Computed values

- calcium rhodium zinc oxide Ca₂RhZnO₆ in C2/m: r²SCAN unit cell volume (Z = 2) 231.4 Å³